First-principles data

MnIn$_{12}$ intermetallic (space group Im$\bar{3}$) (at 1 GPa) was studied in LDA, where its magnetization M equals 0.26 Bohr magnetons per atom.